First-principles data

1. Ti2CN (R-3m): r²SCAN+rVV10 interfacial adhesion work W_adh with Zn(0001) at the r²SCAN+rVV10 level 1.19 J m⁻², interfacial energy γ with the zinc (0001) surface calculated using r2SCAN+rVV10 1.30 J m⁻², ratio of work of adhesion to work of cohesion for the interface with Zn(0001) (DFT, r2SCAN+rVV10) 1.00